DFT results

Calculations on triclinic C₁₀H₆Cl₂N₂S₂ [P1̄, #2] (external pressure of 4 GPa) with r2SCAN+D3(BJ)-ATM yield a m_h* (harmonic average over directions) of 3.280 m0.
With r2SCAN meta-GGA, we obtain for tetragonal MgPb₄SSe₄ [I4/m, #87] a m_h* (harmonic average over directions) of 0.225 m0.
With r2SCAN+D3(BJ), we obtain for tetragonal LiCdPSe₄ [I4̄, #82] a m_h* (harmonic average over directions) of 0.777 m0.
With DFT (PBEsol), we obtain for trigonal SrTiV₂O₈ [P3̄m1, #164] (remark: doubtful) a m_h* (harmonic average over directions) of 2.069 m0.
With DFT-LDA, we obtain for cubic Cs₂KMoCl₆ [Fm3̄m, #225] a m_h* (harmonic average over directions) of 3.075 m0 and a largest single-site spin moment (m_max) of 2.338 μB.
Calculations on hexagonal strontium nickelate [P6₃/mmc, #194] with TASK yield a m_h* (harmonic average over directions) of 3.705 m0.
Calculations on monoclinic Ga₄TeSe₃ [Cm, #8] (+2.4% uniaxial deformation along [010]) with r2SCAN+D3(BJ) yield a m_h* (harmonic average over directions) of 0.290 m0, a strain energy per atom of 3.717 meV atom⁻¹ and a uniaxial stress (tension positive) of 1.921 GPa.
Calculations on monoclinic CuAg₃Bi₂O₆ [Pc, #7] with AM05 (remark: doubtful) yield a m_h* (harmonic average over directions) of 1.825 m0.
Calculations on tetragonal Ag₂AuTlTiSe₄ [P4̄2m, #111] with DFT (PBEsol) yield a m_h* (harmonic average over directions) of 0.488 m0, an elastic stiffness c11 of 59.36 GPa, an elastic stiffness c12 of 32.96 GPa, an elastic stiffness c13 of 34.09 GPa and an elastic stiffness c33 of 64.57 GPa.
With DFT (PBEsol), we obtain for tetragonal Ca₂SrHf₂O₇ [I4/mmm, #139] a m_h* (harmonic average over directions) of 1.367 m0.
With HSE06 hybrid DFT, we obtain for In2Ga2SbAs3 [Cm] a m_h* (harmonic average over directions) of 0.072 m0.
Calculations on rhombohedral CsInCl₂ [R3̄m, #166] with DFT-LDA (remark: doubtful) yield a m_h* (harmonic average over directions) of 1.331 m0.